DFT-r2SCAN predicts that Mg4RhPtIn2 (No. 187) has a width of the hyperbolic region of 0.00 eV and a ⟨ε_2^inter⟩ (800–2500 nm) of 20. DFT-r2SCAN predicts that SrAgSn2 (No. 63) has a V/N of 26.9 Å³/atom. r²SCAN+rVV10 with HSE06 band edges gives a TiN(100) contact on BaSb2O6(11-20) (remark: this method failed a lab check: a barrier's change between two metals on one substrate) a Φ_Bn of 1.21 eV and a Φ_Bp of 3.65 eV. HSE06 + spin-orbit coupling predicts that electron carriers in Na7Al3O8 (No. 2) has a thermopower at 300 K for a doping level of 1e+18 cm⁻³ of -387 μV K⁻¹, a thermopower at 300 K for a doping level of 1e+19 cm⁻³ of -198 μV K⁻¹ and a thermopower at 300 K for a doping level of 1e+20 cm⁻³ of -61 μV K⁻¹. r²SCAN+SOC gives a substitutional Ge impurity at the In site (Ge_In) in L12 Pt3In (substitution level 1/8) a density of states within about 0.4 eV of the Fermi energy of 0.618 states/eV per atom. r²SCAN+D3(BJ)-ATM gives a two-dimensional structure of indium sulfide (No. 36) (2 layers thick) an energy of cleavage of 0.26 J/m2. DFT-r2SCAN predicts that La2Pd5Ga4 (No. 69) has a nearest-neighbour Pd–Ga distance of 2.49 Å and a nearest-neighbour La–Ga distance of 3.24 Å. DFT-r2SCAN predicts that Sr2FePtO6 (R-3) has a density of states within about 0.2 eV of the Fermi energy of 0.368 states/eV per atom, a near-E_F spin polarization of -59.22 % and a largest local spin magnetic moment μ_spin of 3.979 μ_B.